Computed values

With r2SCAN, we obtain for LiRuAl2 in P4/mmm a net moment per formula unit of 0.00 μB.
Calculations on NbNi3P3 in Cmcm with r2SCAN+rVV10 yield a magnetic moment of 0.00 μB/formula unit.
With PBEsol, we obtain for LiCaC2N in P1 a magnetic moment of 0.00 μB/formula unit.
Calculations on aluminum fluoride (AlF3) in R-3m with r2SCAN yield a magnetic moment per formula unit of 0.00 μB.
Calculations on Pr5Si4 in P41212 with r2SCAN (remark: 4f moments left out) yield a magnetic moment of 1.96 μB/formula unit.
With r2SCAN, we obtain for MnRhTe in F-43m a magnetic moment of 4.11 μB per formula unit.
Calculations on Na2Mn(SeO4)2·2H2O in P21/c with r2SCAN+U yield a magnetic moment of 0.00 μB/formula unit.
Calculations on FeIrO4 in I41md with r2SCAN+U yield a total spin moment of 0.00 μB/formula unit.
Calculations on SnICl in Pnma with HSE06+D3 yield a magnetic moment of 0.00 μB per formula unit.
With r2SCAN+rVV10, we obtain for GeBrCl in Pnma a magnetic moment per formula unit of 0.00 μB.
With r2SCAN, we obtain for FeCo3Ge4 in R3 a total spin moment per formula unit of 3.00 μB.
Calculations on Mg10GdY in C2/m with r2SCAN (remark: another spin order may be lower) yield a net magnetic moment of 7.51 μB/formula unit.
With r2SCAN, we obtain for HoPdGa2 in Cmcm (remark: 4f moments left out) a magnetic moment per formula unit of 0.00 μB.
Calculations on CrMoO5 in P-1 with r2SCAN+rVV10 yield a total magnetic moment of 0.00 μB/formula unit.
With r2SCAN+rVV10, we obtain for Sc9In3N2 in P4/mmm a magnetic moment per formula unit of 0.00 μB.
With PBE, we obtain for Li6Rh2ZnGe in Amm2 a net magnetic moment of 0.00 μB per formula unit.